DFT results

| Crystal | Symmetry | Case | measured | Functional | Computed band gap [eV] |
|---|---|---|---|---|---|
| tetragonal Al₂SeSi | I-42d | at 4 GPa | - | DD-RSH-CAM | 1.7 |
| orthorhombic Mg₁₀SSeTe₈ | C222 | - | - | DD-RSH-CAM | 3.5 |
| hexagonal BrLi₁₀N₃ | P-6m2 | - | - | hybrid DFT (HSE06) | 2.5 |
| rhombohedral IPSr₂ | R-3m | - | - | hybrid DFT (HSE06) | 2.3 |
| Ag2HgSiSe4 | Pmn21 | on the lattice of Ag2HgSiS4 | - | DFT (r2SCAN) | 0.9 |
| rhombohedral MgNSY | R-3m | - | - | HSE06+D3(BJ) | 2.7 |
| Ca3In2O6 | I4/mmm | at 6 GPa | - | DFT (r2SCAN) | 1.7 |
| monoclinic AgF₅Ir | C2/c | - | - | DFT (r2SCAN) | 0.6 |
| monoclinic Ca₂FeN₂ | C2/m | - | - | GW (G0W0 from r2SCAN) | 1.3 |
| tetragonal Na₈O₆Ti | I-4 | - | - | hybrid DFT (HSE06) | 3.8 |
| D022 tantalum trialuminide | - | - | band gap = 0 eV (metallic, no gap) | DFT (r2SCAN) | 0.0 |
| HgBH4 | P42/mnm | - | - | hybrid DFT (HSE06) | 4.2 |